r2SCAN+rVV10 run on AuInSe2 (I-42m), (001) surface, ending in Au over 2 Se finished: direction-averaged surface stress (tensile positive) = 0.0 N/m